When Ce<sub>2</sub>N<sub>2</sub>Te in #139 is calculated with r2SCAN + SOC, the valence spin splitting is 0.00 meV, the valence spin splitting coefficient α is 0.00 eV Å, the conduction spin splitting is 0.00 meV and the conduction spin splitting coefficient α is 0.00 eV Å.

When BiPtO3 in P21/m is calculated with r2SCAN + SOC, the valence spin splitting is 0.00 meV, the valence spin splitting coefficient α is 0.00 eV Å, the conduction spin splitting is 0.00 meV and the conduction spin splitting coefficient α is 0.00 eV Å.